Simulation summary

Compound & Symmetry & Case & Method & Remark & Result \\
\hline
NV8 & P42/mnm, No. 136 & - & r²SCAN+DMFT at 600 K & - & magnetic-ion character at the poorer band edge in DMFT, set to 0 if gapless or if a wide band determines the gap 0.00 % \\
In2Te4V & P-3m1, No. 164 & at 300 K & r²SCAN+rVV10 & - & median phonon mean free path for heat conduction 56 nm; median heat-carrier speed 1.6 km/s; median heat-carrier lifetime 36 ps \\
La2Ru3PtGe4 & P-4m2 & - & r²SCAN & - & bare plasma frequency ωpl 3.29 eV; root-mean-square Fermi velocity 4.26 ×10⁵ m/s; ρλ 20.8 ×10⁻¹⁶ Ω m²; lowest Drude plasma frequency 2.68 eV; largest principal plasma frequency 4.25 eV; resistivity × MFP along the best axis 14.0 ×10⁻¹⁶ Ω m² \\
interface between K(110) and Mg-terminated KMgF3(001) & - & - & r²SCAN+rVV10 & - & film–substrate separation 2.18 angstrom \\
CaFeMnN4Nb & P-421m, No. 113 & - & r²SCAN & - & mean atomic volume 11.9 A^3/atom \\
MgFe6As4 & P-6m2 & - & r²SCAN & - & volume magnetization μ0M 0.007 T; spin polarization of the density of states at the Fermi level 31 % \\
InPt2Sn(20-21) surface & P-6m2, No. 187 & - & r²SCAN & - & surface formation energy 1.20 J m⁻² \\
HfInIrRh & I-4m2, No. 119 & - & r²SCAN & - & density of electronic states g(E) within roughly 0.2 eV on either side of the Fermi level 0.235 states/eV per atom; average Fermi velocity 7.989 10⁵ m/s; ħω_p (directional average) 4.947 eV; ωp ∥ c 8.149 eV; orientationally averaged ρλ figure of merit 16.98 10⁻¹⁶ Ω m²; basal-plane resistivity scaling figure of merit (ρ0λ) 111.4 10⁻¹⁶ Ω m² \\
C7H8BrNO & P-1, No. 2 & - & HSE & - & computed Eg^dir 4.40 eV; computed fundamental gap including spin–orbit effects 4.35 eV \\
C4NbSiZr2 & P3m1, No. 156 & - & WC & doubtful: it includes the strain energy of another functional's geometry & ΔHf -0.04 eV per atom \\
ReCO4N3H6 & P-1, No. 2 & - & r²SCAN+rVV10 & - & formation energy relative to the convex hull 21 meV/atom; cohesive energy per atom 4.56 eV per atom; theoretical density 3.47 g/cm³; heat of formation with spin-orbit effects included -0.851 eV per atom \\
Na2FeReO6 & R-3 & - & r²SCAN+U & - & largest sphere-integrated spin magnetic moment 4.00 Bohr magnetons \\